We ran r²SCAN on ordered Nb3W0.5Mo0.5 [Amm2] and found that its PDOS(EF) of niobium 4d orbitals per eV per atom of Nb is 0.94, its PDOS(EF) of tungsten 5d orbitals per eV per atom of W is 0.72 and its PDOS(EF) of molybdenum 4d orbitals per eV per atom of Mo is 0.73.